| Formula | Symmetry | Theory | Result |
|---|---|---|---|
| InAl3Sb4 | P-43m, no. 215 | MACE-MPA-0 (machine-learned potential) | unit cell volume 250.6 Å³; number of formula units Z 1 |
| Zn3MgS4 | P3m1, no. 156 | PBEsol | unit cell volume 160.3 Å³; number of formula units Z 1; volume per atom 20.04 Å³ |
| ZrMg5 | P2/m | PBEsol | unit cell volume (6 atoms) 131.3 Å³; volume per atom 21.88 Å³ |
| cinnabar (mercuric sulfide) | P3221, no. 154 | LDA | unit cell volume (6 atoms) 131.8 Å³ |
| Mg3Zn4Te7 | R3m | PBEsol | unit cell volume (hexagonal axes, Z = 3) 1266 Å³ |
| rutile stannic oxide | - | PBEsol | unit cell volume 73.28 Å³; number of atoms in the cell 6 |
| C15 ScAl2 | Fd-3m | PBEsol | unit cell volume 427.2 Å³; number of formula units Z 8 |
| Bi4Ca3Sr2 | P21/c, no. 14 | r2SCAN+rVV10 | unit cell volume (18 atoms) 604.1 Å³; volume per atom 33.56 Å³ |
| Ca5PN5 | Pbcm, no. 57 | r2SCAN | unit cell volume (44 atoms) 639.3 Å³ |
| MnCeSi | P4/nmm, no. 129 | r2SCAN | unit cell volume (6 atoms) 125.9 Å³ |
| ZnAu5Tb3 | Cmcm, no. 63 | r2SCAN | unit cell volume 1487 Å³; number of formula units Z 8; volume per atom 20.65 Å³ |
| Sc5RbTe4Se4 | Cm, no. 8 | PBEsol | unit cell volume 777.2 Å³; number of atoms in the cell 28; volume per atom 27.76 Å³ |
| NiRuY2 | P4/mmm, no. 123 | PBEsol | unit cell volume 74.97 Å³; number of formula units Z 1 |
| AgCu5 | Pmmm | HSE06 | unit cell volume (Z = 1) 77.98 Å³ |
| MoAgLi3O5 | Cc, no. 9 | r2SCAN+rVV10 | unit cell volume 414.8 Å³; number of atoms in the cell 40 |
| copper(I) gallium oxide (CuGaO2) | P-6m2, no. 187 | PBEsol | unit cell volume 45.29 Å³; number of atoms in the cell 4 |
| ZnSnSeTe | P63mc, no. 186 | LDA | unit cell volume 221.9 Å³; number of formula units Z 2; volume per atom 27.74 Å³ |
| AlIn4SbAs4 | P1, no. 1 | PBE | unit cell volume 295.4 Å³; number of formula units Z 1 |
| antiperovskite SnCa3O | - | PBE | unit cell volume 114.0 Å³; number of formula units Z 1 |
| TlCa2Mo2ReO12 | C2/c | r2SCAN | unit cell volume 1038 Å³; number of formula units Z 4; volume per atom 14.42 Å³ |
| Ni6TiSb | P4/mmm, no. 123 | r2SCAN | unit cell volume 95.97 Å³; number of formula units Z 1 |
| PtSnNb2Se8 | P3m1 | rev-vdW-DF2 | unit cell volume 275.5 Å³; number of formula units Z 1; volume per atom 22.96 Å³ |
| barium carbodiimide (BaCN2) | R-3m, no. 166 | HSE06 | unit cell volume (hexagonal axes, Z = 3) 245.1 Å³ |
| FeMgP | P4/nmm, no. 129 | r2SCAN+rVV10 | unit cell volume (6 atoms) 87.96 Å³ |